First-principles data

Pd5ZnAl2 (Cmmm)
functional: PET-OMat-S (machine-learned potential)
wavenumber of the lowest-lying optical phonon at the Brillouin zone centre (negative if imaginary): 39.84 cm⁻¹

NaYCo4O8 (F-43m)
functional: DFT-r2SCAN
unit-cell parameter a: 8.365 Å
volumetric mass density: 5.398 g cm⁻³
average nearest-neighbor distance: 1.952 Å

δ-AuSn (P63/mmc), [11-20] axis strained uniaxially by -0.5%
functional: DFT-HSE06
remark: doubtful: differences from other cells or methods may come from unequal k-meshes, smearings or other settings; without LO-TO splitting
highest optical phonon frequency at Γ: 157 cm⁻¹

AlPO4 (P21)
functional: DFT-r2SCAN
volumetric mass density: 2.20 g cm⁻³
energy above the lowest-energy combination of other phases: 10 meV/atom
crystal binding energy relative to isolated atoms: 5.91 eV/atom
experimental value: AlPO4 (berlinite, P3121): density 2.62 g/cm³ (298 K)

TiMn (Pm-3m)
functional: revTPSS
volumetric mass density: 6.56 g cm⁻³
density of states at the Fermi level: 1.00 per eV per atom

MgGeAs2 (I-42d), at 2 GPa
functional: rev-vdW-DF2
volume: 25 Å³ per atom

MgCd2Sn2Se5 (R-3m)
functional: SevenNet-l3i5 (machine-learned potential)
formation enthalpy: -0.6 eV/atom

Tl2GaCrCl6 (P-1)
functional: DFT-HSE06
calculated min. direct gap: 1.90 eV
calculated Eg (with SOC): 1.89 eV

LaPt6Ga4 (P-6m2)
functional: DFT-r2SCAN
worst-axis ρ0λ: 18.2 ×10⁻¹⁶ Ω m²

B2 VMn
functional: DFT-r2SCAN
remark: may be wrong, to judge by measurements
magnetic ordering (Curie) temperature: 2790 K
molecular-field ordering temperature: 3780 K
Curie-Weiss temperature θCW: -7620 K
energy span of the magnon dispersion: 922 meV

Zn2SeTe (R-3m)
functional: DFT-r2SCAN
formation enthalpy: -0.4 eV/atom

LiTl2SbO6 (R3)
functional: DFT-r2SCAN
r2SCAN Eg w/o SOC: 1.12 eV

NaPa2Cl11 (Ibam)
functional: r²SCAN+rVV10
distance to the convex hull: 70 meV/atom
crystal binding energy relative to isolated atoms: 4.20 eV/atom
volumetric mass density: 2.99 g cm⁻³
formation energy E_f calculated with spin–orbit coupling (SOC): -2.117 eV/atom

La2Au2Al (P4/mbm)
functional: DFT-HSE06
average DOS within approximately ±0.2 eV of the Fermi level: 0.581 states/eV per atom

MgIrB (P6222)
functional: DFT-r2SCAN
compression modulus: 193 GPa

MgB4O7 (Cmcm), at a temperature of 300 K
functional: DFT-r2SCAN
phonon thermal conductivity: 36 W/(m K)
isotopically pure κph: 37 W/(m K)
lattice thermal conductivity of a polycrystal with 100 nm grains: 17 W/(m K)
lattice thermal diffusivity αL: 13 mm²/s
constant-volume heat capacity: 2.70 MJ/(m³ K)
heat-capacity-weighted anharmonic linewidth-to-frequency ratio in percent: 0.63

LaPd3Ga2 (P6/mmm)
functional: DFT-r2SCAN
stiffness coefficient c11: 188 GPa
stiffness coefficient c12: 79.5 GPa
stiffness coefficient c13: 95.3 GPa
stiffness coefficient c33: 225 GPa
stiffness coefficient c44: 47.7 GPa

R-3m KErTe2(10-14) on C2/c Y2SiO5(20-1)
functional: r²SCAN+rVV10 with HSE06 band edges
remark: 4f levels left out
ΔEv (KErTe2 relative to Y2SiO5): 3.25 eV
ΔEc (KErTe2 relative to Y2SiO5): -1.66 eV

Zr2AuGa3 (Cm)
functional: DFT-r2SCAN
absorption cross section per unit volume of a small sphere in water from 400 to 700 nm: 12 μm²/μm³
absorption cross section per unit volume of a small sphere in water from 700 to 1350 nm: 5.2 μm²/μm³

K3Al(PO4)2 (C2/m)
functional: DFT-r2SCAN
energy separation between the two highest valence bands: 0.18 eV

NaGeVSe3 (P21/m)
functional: r²SCAN+rVV10
in-plane mh*: 0.72 m_0
hole density-of-states effective mass: 0.84 m_0
valence band effective density of states Nv at 300 K: 1.9e+19 cm^-3
valence-band separation Ev1 − Ev2 within the VBM spin channel: 0.43 eV
energy distance to the opposite-spin VBM: 0.08 eV

wurtzite SiC
functional: r²SCAN+rVV10
net magnetic moment μ: 0.0 Bohr magnetons per atom

C15H13FN2O (C2)
functional: r²SCAN+rVV10
energy separation between the two highest valence bands: 0.00 eV

LiSrPd (P4/nmm)
functional: DFT-r2SCAN
formation enthalpy: -0.4 eV/atom